DFT results

## PbSnO3 (R-3)
HSE06 results
complexity factor of the electrons in HSE06: 11.1
electron mass in HSE06, in the lightest direction: 1.10 mₑ
electron mass in HSE06, in the heaviest direction: 1.40 mₑ
least vertical distance from the electrons' band to the next, near its edge, in HSE06: 0.41 eV
assured complexity factor of the electrons in HSE06: 6
assured density-of-states mass of the electrons in HSE06: 3.70 mₑ

## rhombohedral AlSi₈As (R3m, No. 160)
HSE06 results
complexity factor of the electrons in HSE06: 13.3
electron mass in HSE06, in the lightest direction: 0.24 mₑ
electron mass in HSE06, in the heaviest direction: 34.07 mₑ
least vertical distance from the electrons' band to the next, near its edge, in HSE06: 0.29 eV
assured complexity factor of the electrons in HSE06: 13.3
assured density-of-states mass of the electrons in HSE06: 2.05 mₑ